First-principles data

| formula | symmetry | method | result |
|---|---|---|---|
| Ti₂RuPd | P4/mmm | DFT-r2SCAN | resistivity times mean free path along worst axis 8.98 ×10⁻¹⁶ Ω m² |
| La₆Pd₂Sn | Immm | DFT-r2SCAN | resistivity times mean free path along worst axis 39.8 ×10⁻¹⁶ Ω m² |
| Ra₄TeI₅ | Immm | r2SCAN+rVV10 | resistivity times mean free path along worst axis 488 ×10⁻¹⁶ Ω m² |
| CoPt₃ | Imm2 | DFT-r2SCAN | resistivity times mean free path along worst axis 10.2 ×10⁻¹⁶ Ω m²; spin polarisation of current 29 % |
| FeCo4Al | C2/m | DFT-r2SCAN | resistivity times mean free path along worst axis 13.2 ×10⁻¹⁶ Ω m²; spin polarisation of current 76 % |
| Ti5Ag | Cmmm | DFT-r2SCAN | resistivity times mean free path along worst axis 32.4 ×10⁻¹⁶ Ω m² |
| Ca₃Pd₈Bi | R3m | DFT-r2SCAN | resistivity times mean free path along worst axis 26.3 ×10⁻¹⁶ Ω m² |
| LaRh₅Ge₂ | Immm | DFT-r2SCAN | resistivity times mean free path along worst axis 16.5 ×10⁻¹⁶ Ω m² |
| MgPt₂O₆ | P3̄1m | DFT-r2SCAN | resistivity times mean free path along worst axis 65.5 ×10⁻¹⁶ Ω m²; spin polarisation of current -100 % |
| YMnCoSi₂ | I4̄m2 | DFT-r2SCAN | resistivity times mean free path along worst axis 22.2 ×10⁻¹⁶ Ω m²; spin polarisation of current 54 % |
| CaCuAgGe₂ | I4̄m2 | DFT-r2SCAN | resistivity times mean free path along worst axis 16.7 ×10⁻¹⁶ Ω m² |
| Sc7Ni2S2 | Imm2 | DFT-r2SCAN | resistivity times mean free path along worst axis 139 ×10⁻¹⁶ Ω m²; spin polarisation of current 15 % |